DFT results

Q: What does r2SCAN+rVV10 give for GaGeAsSe (P3m1) (temp. 300 K)?
A: The phonon thermal conductivity (κph) is 18 W m⁻¹ K⁻¹, the lattice contribution to thermal conductivity in the isotopically pure limit is 19 W m⁻¹ K⁻¹, the lattice thermal conductivity at a grain size of 100 nm is 8.6 W m⁻¹ K⁻¹, the phonon thermal diffusivity Dph is 11 mm²/s, the volumetric heat capacity at constant volume is 1.59 MJ/(m³ K) and the heat-capacity-weighted phonon–phonon linewidth in per cent of frequency is 0.59.

Q: What does r2SCAN+rVV10 give for Mg4TeSe3 (R3m) (at 300 K)?
A: The phonon thermal conductivity (κph) is 12 W m⁻¹ K⁻¹, the lattice contribution to thermal conductivity in the isotopically pure limit is 13 W m⁻¹ K⁻¹, the lattice thermal conductivity at a grain size of 100 nm is 6.3 W m⁻¹ K⁻¹, the phonon thermal diffusivity Dph is 8.5 mm²/s, the volumetric heat capacity at constant volume is 1.38 MJ/(m³ K) and the heat-capacity-weighted phonon–phonon linewidth in per cent of frequency is 0.77.

Task: estimate the r2SCAN+U result for Co2TeO3 (C2/c) (temp. 600 K).
Answer: phonon thermal conductivity (κph) 2.2 W m⁻¹ K⁻¹, lattice contribution to thermal conductivity in the isotopically pure limit 2.2 W m⁻¹ K⁻¹, lattice thermal conductivity at a grain size of 100 nm 1.8 W m⁻¹ K⁻¹, phonon thermal diffusivity Dph 0.78 mm²/s, volumetric heat capacity at constant volume 2.80 MJ/(m³ K) and heat-capacity-weighted phonon–phonon linewidth in per cent of frequency 6.4

Q: What does r2SCAN give for Y4GeO8 (Pnma) (at 600 K)?
A: The phonon thermal conductivity (κph) is 2.0 W m⁻¹ K⁻¹, the lattice contribution to thermal conductivity in the isotopically pure limit is 2.0 W m⁻¹ K⁻¹, the lattice thermal conductivity at a grain size of 100 nm is 1.8 W m⁻¹ K⁻¹, the phonon thermal diffusivity Dph is 0.69 mm²/s, the volumetric heat capacity at constant volume is 2.85 MJ/(m³ K) and the heat-capacity-weighted phonon–phonon linewidth in per cent of frequency is 4.5.

Q: What does r2SCAN give for TbAsO4 (I41/amd) (at 600 K)?
A: The a-axis lattice thermal conductivity is 5.0 W m⁻¹ K⁻¹, the κL,b is 5.0 W m⁻¹ K⁻¹ and the lattice thermal conductivity along the c axis is 6.4 W m⁻¹ K⁻¹.

Q: What does r2SCAN give for Li2CeP2 (P-3m1) (temp. 600 K)?
A: The a-axis lattice thermal conductivity is 5.0 W m⁻¹ K⁻¹, the κL,b is 5.0 W m⁻¹ K⁻¹ and the lattice thermal conductivity along the c axis is 3.1 W m⁻¹ K⁻¹.

Task: estimate the r2SCAN result for Ba2Zr3O8 (C2/m) (temp. 600 K).
Answer: a-axis lattice thermal conductivity 2.0 W m⁻¹ K⁻¹, κL,b 2.5 W m⁻¹ K⁻¹ and lattice thermal conductivity along the c axis 3.0 W m⁻¹ K⁻¹

Q: What does r2SCAN give for Ca3FeN3 (P6_3/m) (temp. 600 K)?
A: The a-axis lattice thermal conductivity is 2.7 W m⁻¹ K⁻¹, the κL,b is 2.7 W m⁻¹ K⁻¹ and the lattice thermal conductivity along the c axis is 4.0 W m⁻¹ K⁻¹.

Q: What does r2SCAN give for monoclinic sodium antimony disulfide (temp. 300 K)?
A: The a-axis lattice thermal conductivity is 1.6 W m⁻¹ K⁻¹, the κL,b is 1.2 W m⁻¹ K⁻¹ and the lattice thermal conductivity along the c axis is 1.8 W m⁻¹ K⁻¹.

Q: What does r2SCAN give for weberite-type Sm3TaO7 (C222_1) (temp. 600 K)?
A: The a-axis lattice thermal conductivity is 1.5 W m⁻¹ K⁻¹, the κL,b is 1.6 W m⁻¹ K⁻¹ and the lattice thermal conductivity along the c axis is 2.4 W m⁻¹ K⁻¹.

Q: What does r2SCAN give for changchengite (BiIrS) (temp. 300 K)?
A: The phonon thermal conductivity (κph) is 16 W m⁻¹ K⁻¹, the lattice contribution to thermal conductivity in the isotopically pure limit is 16 W m⁻¹ K⁻¹, the lattice thermal conductivity at a grain size of 100 nm is 7.1 W m⁻¹ K⁻¹, the phonon thermal diffusivity Dph is 8.3 mm²/s, the volumetric heat capacity at constant volume is 1.94 MJ/(m³ K) and the heat-capacity-weighted phonon–phonon linewidth in per cent of frequency is 0.31.

As measured, CaSO4 (anhydrite, Cmcm) has a thermal conductivity of 4.76 W/(m K) (polycrystal, 298 K, mineral aggregate, average over orientations) and a thermal conductivity of 4.76 W/(m K) (polycrystal, 298 K).
Task: estimate the r2SCAN result for monazite-type calcium sulfate (P2_1/c) (temp. 300 K).
Answer: a-axis lattice thermal conductivity 2.1 W m⁻¹ K⁻¹, κL,b 1.8 W m⁻¹ K⁻¹ and lattice thermal conductivity along the c axis 1.9 W m⁻¹ K⁻¹

Q: What does r2SCAN give for HfTiO4 (P21212) (at 300 K)?
A: The a-axis lattice thermal conductivity is 5.0 W m⁻¹ K⁻¹, the κL,b is 6.3 W m⁻¹ K⁻¹ and the lattice thermal conductivity along the c axis is 3.4 W m⁻¹ K⁻¹.

Task: estimate the r2SCAN result for LaMgAuP2 (P3m1) (temp. 300 K).
Answer: a-axis lattice thermal conductivity 2.0 W m⁻¹ K⁻¹, κL,b 2.0 W m⁻¹ K⁻¹ and lattice thermal conductivity along the c axis 1.1 W m⁻¹ K⁻¹

Task: estimate the r2SCAN+rVV10 result for AgAl5Se8 (P-42m) (at 600 K).
Answer: a-axis lattice thermal conductivity 1.7 W m⁻¹ K⁻¹, κL,b 1.7 W m⁻¹ K⁻¹ and lattice thermal conductivity along the c axis 0.44 W m⁻¹ K⁻¹

Task: estimate the r2SCAN+U result for Fe3O2(PO4)2 (P2_1/c) (temp. 600 K).
Answer: a-axis lattice thermal conductivity 1.8 W m⁻¹ K⁻¹, κL,b 2.1 W m⁻¹ K⁻¹ and lattice thermal conductivity along the c axis 1.8 W m⁻¹ K⁻¹

Q: What does r2SCAN give for VCoSi (F-43m) (temp. 300 K)?
A: The phonon thermal conductivity (κph) is 60 W m⁻¹ K⁻¹, the lattice contribution to thermal conductivity in the isotopically pure limit is 61 W m⁻¹ K⁻¹, the lattice thermal conductivity at a grain size of 100 nm is 33 W m⁻¹ K⁻¹, the phonon thermal diffusivity Dph is 22 mm²/s, the volumetric heat capacity at constant volume is 2.69 MJ/(m³ K) and the heat-capacity-weighted phonon–phonon linewidth in per cent of frequency is 0.25.

Task: estimate the r2SCAN+U result for La4FeGa3O12 (P-1) (temp. 600 K).
Answer: a-axis lattice thermal conductivity 2.8 W m⁻¹ K⁻¹, κL,b 2.5 W m⁻¹ K⁻¹ and lattice thermal conductivity along the c axis 2.4 W m⁻¹ K⁻¹

Task: estimate the r2SCAN+U result for MnB2O4 (C2/c) (temp. 300 K).
Answer: a-axis lattice thermal conductivity 7.6 W m⁻¹ K⁻¹, κL,b 10 W m⁻¹ K⁻¹ and lattice thermal conductivity along the c axis 15 W m⁻¹ K⁻¹

Task: estimate the r2SCAN+U result for LiCoF4 (P21/c) (at 300 K).
Answer: a-axis lattice thermal conductivity 2.7 W m⁻¹ K⁻¹, κL,b 3.5 W m⁻¹ K⁻¹ and lattice thermal conductivity along the c axis 4.6 W m⁻¹ K⁻¹

Q: What does r2SCAN give for Ca2(CN2)F2 (P-3m1) (temp. 300 K)?
A: The a-axis lattice thermal conductivity is 8.4 W m⁻¹ K⁻¹, the κL,b is 8.4 W m⁻¹ K⁻¹ and the lattice thermal conductivity along the c axis is 4.8 W m⁻¹ K⁻¹.

Q: What does r2SCAN give for CaB2S4 (Cccm) (temp. 600 K)?
A: The a-axis lattice thermal conductivity is 9.1 W m⁻¹ K⁻¹, the κL,b is 2.2 W m⁻¹ K⁻¹ and the lattice thermal conductivity along the c axis is 2.0 W m⁻¹ K⁻¹.

Task: estimate the r2SCAN+rVV10 result for La2Se3 (lanthanum(III) selenide) (Pnma) (temp. 300 K).
Answer: phonon thermal conductivity (κph) 2.4 W m⁻¹ K⁻¹, lattice contribution to thermal conductivity in the isotopically pure limit 2.5 W m⁻¹ K⁻¹, lattice thermal conductivity at a grain size of 100 nm 1.9 W m⁻¹ K⁻¹, phonon thermal diffusivity Dph 1.7 mm²/s, volumetric heat capacity at constant volume 1.43 MJ/(m³ K) and heat-capacity-weighted phonon–phonon linewidth in per cent of frequency 1.1

Q: What does r2SCAN give for Gd3MgAlS7 (P6_3) (temp. 600 K)?
A: The a-axis lattice thermal conductivity is 0.87 W m⁻¹ K⁻¹, the κL,b is 0.87 W m⁻¹ K⁻¹ and the lattice thermal conductivity along the c axis is 1.4 W m⁻¹ K⁻¹.

Q: What does r2SCAN give for DyGaO3 (dysprosium orthogallate) (Pnma) (temp. 300 K)?
A: The a-axis lattice thermal conductivity is 6.6 W m⁻¹ K⁻¹, the κL,b is 7.3 W m⁻¹ K⁻¹ and the lattice thermal conductivity along the c axis is 7.4 W m⁻¹ K⁻¹.

Q: What does r2SCAN give for Ba4HfO6 (R-3c) (temp. 300 K)?
A: The phonon thermal conductivity (κph) is 2.3 W m⁻¹ K⁻¹, the lattice contribution to thermal conductivity in the isotopically pure limit is 2.3 W m⁻¹ K⁻¹, the lattice thermal conductivity at a grain size of 100 nm is 1.9 W m⁻¹ K⁻¹, the phonon thermal diffusivity Dph is 1.2 mm²/s, the volumetric heat capacity at constant volume is 2.00 MJ/(m³ K) and the heat-capacity-weighted phonon–phonon linewidth in per cent of frequency is 3.1.

Q: What does r2SCAN+rVV10 give for bulk Janus 3R-molybdenum sulfide selenide (temp. 300 K)?
A: The phonon thermal conductivity (κph) is 46 W m⁻¹ K⁻¹, the lattice contribution to thermal conductivity in the isotopically pure limit is 52 W m⁻¹ K⁻¹, the lattice thermal conductivity at a grain size of 100 nm is 19 W m⁻¹ K⁻¹, the phonon thermal diffusivity Dph is 24 mm²/s, the volumetric heat capacity at constant volume is 1.89 MJ/(m³ K) and the heat-capacity-weighted phonon–phonon linewidth in per cent of frequency is 0.25.

Task: estimate the r2SCAN+U result for DyMnO3 (dysprosium manganite) (Pnma) (temp. 300 K).
Answer: phonon thermal conductivity (κph) 5.6 W m⁻¹ K⁻¹, lattice contribution to thermal conductivity in the isotopically pure limit 5.7 W m⁻¹ K⁻¹, lattice thermal conductivity at a grain size of 100 nm 4.0 W m⁻¹ K⁻¹, phonon thermal diffusivity Dph 2.0 mm²/s, volumetric heat capacity at constant volume 2.89 MJ/(m³ K) and heat-capacity-weighted phonon–phonon linewidth in per cent of frequency 1.9

Q: What does r2SCAN+rVV10 give for MgHgSn2P4 (I-4) (temp. 300 K)?
A: The a-axis lattice thermal conductivity is 4.8 W m⁻¹ K⁻¹, the κL,b is 4.8 W m⁻¹ K⁻¹ and the lattice thermal conductivity along the c axis is 3.9 W m⁻¹ K⁻¹.

Q: What does r2SCAN give for BaCdAs2O7 (P-1) (temp. 300 K)?
A: The a-axis lattice thermal conductivity is 1.4 W m⁻¹ K⁻¹, the κL,b is 1.1 W m⁻¹ K⁻¹ and the lattice thermal conductivity along the c axis is 1.1 W m⁻¹ K⁻¹.

Task: estimate the r2SCAN result for LiInRh4O8 (F-43m) (temp. 600 K).
Answer: phonon thermal conductivity (κph) 13 W m⁻¹ K⁻¹, lattice contribution to thermal conductivity in the isotopically pure limit 13 W m⁻¹ K⁻¹, lattice thermal conductivity at a grain size of 100 nm 7.7 W m⁻¹ K⁻¹, phonon thermal diffusivity Dph 3.8 mm²/s, volumetric heat capacity at constant volume 3.31 MJ/(m³ K) and heat-capacity-weighted phonon–phonon linewidth in per cent of frequency 2.5

Q: What does r2SCAN+rVV10 give for ZrTeSeS (P2_1/m) (temp. 300 K)?
A: The phonon thermal conductivity (κph) is 4.1 W m⁻¹ K⁻¹, the lattice contribution to thermal conductivity in the isotopically pure limit is 4.2 W m⁻¹ K⁻¹, the lattice thermal conductivity at a grain size of 100 nm is 2.7 W m⁻¹ K⁻¹, the phonon thermal diffusivity Dph is 2.6 mm²/s, the volumetric heat capacity at constant volume is 1.58 MJ/(m³ K) and the heat-capacity-weighted phonon–phonon linewidth in per cent of frequency is 2.2.